Computed values

monoclinic Zn$_2$Ag$_3$CuSi$_2$Te$_8$ [C2]; GGA-PBEsol; mixing enthalpy with respect to I$\bar{4}$2m Cu$_2$ZnSiTe$_4$ and I$\bar{4}$2m Ag$_2$ZnSiTe$_4$ 3.974 meV/atom